First-principles data

Within r²SCAN, W$_3$Ta$_5$N$_8$ (space group C2/m) is found to have a unit-cell volume (32 atoms) of 334.8 Å³ and a volume per atom of 10.46 Å³.
NaAs (space group P2$_1$2$_1$2$_1$) was studied in PBEsol, where its unit-cell volume equals 383.6 Å³, its number of formula units Z equals 8 and its volume per atom equals 23.98 Å³.
Within r²SCAN, CdLaNaF$_6$ (space group P3) is found to have a unit-cell volume (9 atoms) of 118.0 Å³.
BiAgO$_2$ (space group P4mm) was studied in PBE+D4+U, where its unit-cell volume equals 60.07 Å³ and its number of atoms in the cell equals 4.